{"compound": "Ir2Ge5 (iridium germanide)", "space_group": "C2/c, No. 15", "method": "r2SCAN", "average Bader charge of Ir [e]": -0.96, "average Bader charge of Ge [e]": 0.38}
{"compound": "HfTe3O8", "space_group": "Ia-3", "system": "Hf 4f7/2 core level", "method": "HSE06", "E_B measured from E_VBM [eV]": 13.78}
{"compound": "Tb2Ni2Al", "space_group": "Immm", "method": "r2SCAN", "mean on-site force constant Φ_ii of Tb [N/m]": 91, "mean on-site force constant Φ_ii of Ni [N/m]": 69, "mean on-site force constant Φ_ii of Al [N/m]": 108}
{"compound": "ScSbO4", "space_group": "P2_1/c, No. 14", "method": "r²SCAN shifted to the HSE06 gap", "refractive index extrapolated to infinite wavelength": 1.96, "ion-clamped dielectric constant": 3.83, "optical constant n at 589 nm": 1.99, "double refraction at long wavelengths": 0.101, "birefringence value (Δn) at λ = 589 nm": 0.104, "Abbe's number": 38}
{"compound": "Ti-Ta-Pt compound Ti2TaPt5", "space_group": "Ibam, No. 72", "method": "r2SCAN", "ε″ (interband, 3 eV)": 24, "ε″ (interband, 5 eV)": 12}
{"compound": "Rb3NaBe2F8", "space_group": "P-3m1", "method": "r2SCAN", "formation energy relative to the convex hull [meV per atom]": 0.0, "cohesive energy per atom [eV per atom]": 4.58, "calculated density [g/cm3]": 3.53}
{"compound": "LiCaAl3N4 (lithium calcium aluminum nitride)", "space_group": "I4_1/a, No. 88", "method": "r2SCAN", "Li-site V_zz [×10²¹ V/m²]": 0.25, "η_Q(Li)": 0.48, "size of the Li NMR quadrupolar coupling C_Q [MHz]": 0.246, "highest Li NQR frequency [MHz]": 0.128, "Ca-site V_zz [×10²¹ V/m²]": -3.66, "η_Q(Ca)": 0.39}
{"compound": "Cd3HgZn2Te3Se3", "space_group": "Cm, No. 8", "method": "r2SCAN", "average electron effective mass [m₀]": 0.08}
{"compound": "Ba2PtGe (barium platinum germanide)", "space_group": "P2_1/m, No. 11", "method": "r2SCAN", "barium 5p occupation number per atom": 6.0, "centroid of the occupied Ba 5p PDOS (E_F = 0) [eV]": -14.16, "platinum 5d occupation number per atom": 9.3, "centroid of the occupied Pt 5d PDOS (E_F = 0) [eV]": -3.04, "germanium 4s occupation number per atom": 1.7, "centroid of the occupied Ge 4s PDOS (E_F = 0) [eV]": -8.27}
{"compound": "RbZn4(BO3)3", "space_group": "P2/c, No. 13", "system": "B vacancy defect, site 2f at 0.5 0.65 0.25, in the growth that favours it most", "method": "r²SCAN with HSE06 band edges", "remark": "further charges may be stable", "defect formation energy at the valence band maximum (q = +2) [eV]": 2.45, "defect formation energy at the valence band maximum (q = +1) [eV]": 3.13, "defect formation energy at the valence band maximum (q = 0) [eV]": 4.92, "defect formation energy at the valence band maximum (q = -1) [eV]": 6.76, "defect formation energy at the valence band maximum (q = -2) [eV]": 9.62, "defect formation energy at the valence band maximum (q = -3) [eV]": 12.61}
{"compound": "NaCu3ZrSe2S2", "space_group": "Cmm2, No. 35", "method": "r²SCAN+SOC", "average electron effective mass [m₀]": 0.34}
{"compound": "Ga2SeS", "space_group": "R3m", "system": "+1% uniaxial strain along [1-100]", "method": "rev-vdW-DF2", "computed band gap E_g [eV]": 0.98}
{"compound": "KHCl2", "space_group": "R-3m", "method": "r²SCAN+D3(BJ)", "lowest optical phonon frequency at Γ (imaginary shown as negative) [cm^-1]": 90.48, "⟨ε_∞⟩": 2.090, "long-wavelength index of refraction (isotropic average)": 1.446, "birefringence n_∥ − n_⊥ relative to the optic axis": 0.182}
{"compound": "Ba3B2N4", "space_group": "Immm, No. 71", "method": "r2SCAN", "size of the N NMR quadrupolar coupling C_Q [MHz]": 1.01, "highest N NQR frequency [MHz]": 0.773}
{"compound": "Cs2PbCrCl6 (cesium lead chromium chloride)", "space_group": "Fm-3m, No. 225", "system": "spins ferromagnetic", "method": "PBEsol", "C12 [GPa]": 17.49, "C44 [GPa]": 9.76, "Hill-averaged Poisson ratio": 0.315, "speed of sound (longitudinal, polycrystalline) [km/s]": 3.470, "polycrystalline shear wave velocity [km/s]": 1.804, "Debye temperature Θ_D from the average sound velocity [K]": 195.4}
{"compound": "(10-1)-oriented Sn2TeSe6 surface", "space_group": "C2/m, No. 12", "system": "outermost layer Se, subsurface half a plane of Se, Te, half a plane of Se and Sn, from the bulk band edges", "method": "r²SCAN+rVV10", "surface ionization potential [eV]": 5.73}
{"compound": "Ta2V3Si (tantalum vanadium silicide)", "space_group": "P6_3/mmc, No. 194", "method": "r2SCAN", "bulk modulus K [GPa]": 207}
{"compound": "La2Cu2O5 (lanthanum copper oxide)", "space_group": "C2/m, No. 12", "method": "r2SCAN", "elastic stiffness constant C44 [GPa]": 61.8, "elastic stiffness constant C55 [GPa]": 49.6, "elastic stiffness constant C66 [GPa]": 79.4, "elastic stiffness constant C15 [GPa]": -20.4, "elastic stiffness constant C25 [GPa]": -35.0, "elastic stiffness constant C35 [GPa]": -17.6}
{"compound": "alpha-NaFeO2-type SrHfN2", "system": "Hf vacancy defect, in the growth that favours it most", "method": "r²SCAN with HSE06 band edges", "remark": "further charges may be stable", "formation energy (E_F = E_g/2) [eV]": 6.12}
{"compound": "KMg3(CO3)4", "space_group": "R32", "method": "HSE06", "computed min. direct gap [eV]": 0.05}
{"compound": "NH4CsCl2", "space_group": "I4_1/amd, No. 141", "method": "r2SCAN", "V/N [Å3/atom]": 19.5}
{"compound": "Ge3SeTe2", "space_group": "P3m1", "method": "HSE06", "computed direct gap E_g,dir [eV]": 0.990}
{"compound": "Sr-Au-In compound SrAu2In6", "space_group": "P4/mmm, No. 123", "method": "r2SCAN", "absorption cross section per unit volume of a small sphere in water from 400 to 700 nm [μm²/μm³]": 8.4, "absorption cross section per unit volume of a small sphere in water from 700 to 1350 nm [μm²/μm³]": 1.7}
{"compound": "C6H4N4S3", "space_group": "P21/c", "method": "r²SCAN+rVV10", "E_f [eV per atom]": 0.22}
{"compound": "BiSnSbO6", "space_group": "P312", "method": "r2SCAN", "net magnetization [μB/atom]": 0.00}
{"compound": "Pd-Ag-Zn compound Pd5AgZn4", "space_group": "P4/mmm, No. 123", "method": "r2SCAN", "ε″ (interband, 3 eV)": 9.1, "ε″ (interband, 5 eV)": 6.4}
{"compound": "Rb2OsCl6 (rubidium osmium chloride)", "space_group": "I4/mmm, No. 139", "method": "r²SCAN+rVV10", "m_e* (∥ ab) [m₀]": 19, "electron effective mass along c [m₀]": 12}
{"compound": "Mg3Pt5F24 (magnesium platinum fluoride)", "space_group": "R-3, No. 148", "method": "r2SCAN", "largest local moment [μB]": 1.21, "μ_0M_s [T]": 0.06, "energy change from FM to the most stable non-FM ordering [meV per magnetic atom]": 2.6}
{"compound": "Ga2Se2Te", "space_group": "I41md", "system": "-0.5% biaxial strain in the (100) plane", "method": "PBEsol", "m_h* (harmonic average over directions) [m₀]": 0.387, "E_strain [meV per atom]": 0.343, "mean biaxial stress (tension positive) [GPa]": -0.262}
{"compound": "BaSr3Ti4O12", "space_group": "I4mm", "method": "r2SCAN", "size of the Ti NMR quadrupolar coupling C_Q [MHz]": 4.72, "highest Ti NQR frequency [MHz]": 0.990}
{"compound": "CsAgBr2 (cesium silver bromide)", "space_group": "Cmcm, No. 63", "system": "(021) slab, outermost layer Cs, subsurface Br, from the bulk band edges", "method": "HSE06", "E_vac − E_CBM [eV]": 2.59}
{"compound": "BaBPO5", "space_group": "P3_121, No. 152", "system": "at 300 K", "method": "r2SCAN", "a-axis lattice thermal conductivity [W m-1 K-1]": 1.4, "lattice thermal conductivity along [010] [W m-1 K-1]": 1.4, "lattice thermal conductivity along the c axis [W m-1 K-1]": 4.4}